Simulation summary

| Crystal | Space group | System | Theory | Remark | Result | experiment |
|---|---|---|---|---|---|---|
| monoclinic rhenium germanide ReGe2 | C2/m, monoclinic | - | DFT (r2SCAN) | - | enthalpy of formation 0.0 eV per atom | ReGe2 (phase not stated): formation enthalpy -8.37 kJ/mol, or -0.0289 eV/atom (vapor-tension measurements) |
| monoclinic sodium yttrium neptunium selenide Na2Y2NpSe6 | C2/m, monoclinic | - | r2SCAN+rVV10 | - | cell volume per atom 27 A^3/atom | - |
| orthorhombic lithium indium zirconium sulfide LiInZrS4 | Imma, orthorhombic | - | DFT (r2SCAN) | - | E_hull 26 meV per atom; cohesive energy per atom 4.46 eV per atom; ρ_calc 3.67 g/cm3 | - |
| orthorhombic Tm3Pt2Ga9 intermetallic | Immm, orthorhombic | - | DFT (r2SCAN) | - | N(E_F) 0.27 per eV per atom | - |
| tetragonal rubidium thallium magnesium bromide Rb2TlMg2Br7 | I4/mmm, tetragonal | - | r2SCAN+rVV10 | - | effective mass of conduction electrons within the a–b plane 0.35 m_0; effective electron mass in the c direction 1.5 m_0 | - |
| trigonal barium gallium hydride Ba5Ga6H2 | P-3c1, trigonal | - | DFT (r2SCAN) | - | mean net atomic charge of Ba from Bader analysis 1.24 e; mean net atomic charge of Ga from Bader analysis -0.79 e; mean net atomic charge of H from Bader analysis -0.75 e | - |
| orthorhombic calcium palladium antimonide Ca3PdSb2 | Pnma, orthorhombic | - | r2SCAN+rVV10 | - | cell volume per atom 27 A^3/atom | - |
| amorphous tantalum aluminum oxide (Ta0.73Al0.27O2.23) | - | - | r2SCAN+rVV10 | a learned potential made the glass | Cahill-Pohl minimum thermal conductivity at 300 K 0.81 W/mK; high-temperature k_min from the Cahill model 0.88 W/mK; longitudinal sound velocity 4.23 km/s; shear wave velocity 2.32 km/s | - |
| tetragonal Fe4Rh5Zn intermetallic | P4/mmm, tetragonal | (110)-oriented surface, 8.4 Å slab | PET-OMat-S (machine-learned potential) | - | surface energy per unit area 1.9 J/m^2 | - |
| ZrTi2Pd9 | P4/mmm | - | DFT (r2SCAN) | - | σ_abs/V for a small spherical nanoparticle in water at λ = 400–700 nm 8.2 μm²/μm³; σ_abs/V for a small spherical nanoparticle in water at λ = 700–1350 nm 1.8 μm²/μm³ | - |
| orthorhombic SBr | Aea2, orthorhombic | under an applied pressure of 2 GPa | PET-OMat-S+D3(BJ) (machine-learned potential) | - | lowest zone-center optical phonon frequency (negative if imaginary) 33.69 cm⁻¹ | - |
| w-BN | P6_3mc, hexagonal | p-type carriers | r2SCAN + SOC | - | Seebeck coefficient α for a doping density of 1e+18/cm³ at 300 K 547 uV/K; Seebeck coefficient α for a doping density of 1e+19/cm³ at 300 K 351 uV/K; Seebeck coefficient α for a doping density of 1e+20/cm³ at 300 K 167 uV/K; Seebeck coefficient α for a doping density of 1e+21/cm³ at 300 K 44 uV/K | - |
| tetragonal KSr2Ti2OsO9 | P4mm, tetragonal | - | r2SCAN+U | - | shear modulus μ 103 GPa; Young's modulus 259 GPa | - |
| rhombohedral NaAuICl | R3m, rhombohedral | - | WC | - | cell volume per atom 35 A^3/atom | - |
| Zr2PdZn | Fm-3m | - | PET-MAD-S 1.6 (machine-learned potential) | without LO-TO splitting | highest Γ-point phonon frequency 180 cm⁻¹ | - |
| trigonal Pb3Zn3V2TeO14 | P321, trigonal | - | GW (G0W0 from r2SCAN) | - | calculated band-gap energy 4.8 eV | band gap 3.68 eV (trigonal) |
| orthorhombic strontium erbium sulfide SrEr2S4 | Pnma, orthorhombic | - | DFT (r2SCAN) | - | average on-site force constant of Sr 67 N/m; average on-site force constant of Er 142 N/m; average on-site force constant of S 106 N/m | - |
| tetragonal scandium iridium gallium silicide Sc2Ir4GaSi3 | P-4m2, tetragonal | - | DFT (r2SCAN) | - | plasma frequency ω_p 3.85 eV; √⟨v_F²⟩ 3.97 ×10⁵ m/s; ρλ 14.5 ×10⁻¹⁶ Ω m²; plasma frequency along the direction where it is lowest 3.05 eV; largest principal value of ω_p 4.19 eV; figure of merit ρλ along the optimal transport axis 12.9 ×10⁻¹⁶ Ω m² | - |
| orthorhombic calcium cadmium copper oxide CaCdCu4O6 | Pmm2, orthorhombic | biaxially strained by +3% in the (100) plane | HSE12s | - | cell volume per atom 12 A^3/atom | - |
| tetragonal aluminum molybdenum oxide Al2MoO6 | P4_2/mnm, tetragonal | electrons in the conduction band | HSE06 + SOC | - | Seebeck coefficient α for a doping density of 1e+18/cm³ at 900 K -668 uV/K; Seebeck coefficient α for a doping density of 1e+19/cm³ at 900 K -470 uV/K; Seebeck coefficient α for a doping density of 1e+20/cm³ at 900 K -276 uV/K; Seebeck coefficient α for a doping density of 1e+21/cm³ at 900 K -112 uV/K | - |
| YBS3 | P21/c | - | DFT (r2SCAN) | without LO-TO splitting | highest Γ-point phonon frequency 879 cm⁻¹ | - |
| tetragonal Nb5Ge3 | - | - | DFT (r2SCAN) | - | Re(ε) at 633 nm 2.5; ε″(633 nm) 25 | - |
| trigonal Nb3Fe8In intermetallic | P3m1, trigonal | - | DFT (r2SCAN) | - | cell volume per atom 14 A^3/atom | - |
| Ti2Pt2GeSi | Pm | - | DFT (r2SCAN) | - | splitting of the top two valence bands 0.00 eV | - |